Simulation summary

Crystal	Method	Interfacial work of separation [J m-2]	Shortest distance across the interface [Å]	Interfacial dipole shift [eV]
Ba$_{3}$SiO$_{5}$ (112) [I4/mcm] deposited on HfSe$_{3}$ (001) [P2$_{1}$/m]	r2SCAN+rVV10	0.362	3.29	-1.88
MgF$_{2}$ (110) [P4$_{2}$/mnm] deposited on Bi$_{2}$O$_{2}$Se (101) [I4/mmm]	r2SCAN+rVV10	0.420	1.99	1.08